Sr5Mg in C2/m was studied in r2SCAN, where its C44 equals 11.1 GPa, its C55 equals 7.9 GPa, its C66 equals 8.8 GPa, its C15 equals -3.6 GPa, its C25 equals -2.6 GPa and its C35 equals 4.5 GPa.

Within r²SCAN+U and HSE06, CrMn3MgO8 in Cm is found to have a C44 of 50.0 GPa, a C55 of 52.6 GPa, a C66 of 74.1 GPa, a C15 of -5.2 GPa, a C25 of 11.9 GPa and a C35 of -5.4 GPa.